trigonal germanium(IV) nitride [P31c, trigonal]
functional: r2SCAN+rVV10, averaged at 300 K
average effective mass of holes: 1.47 m₀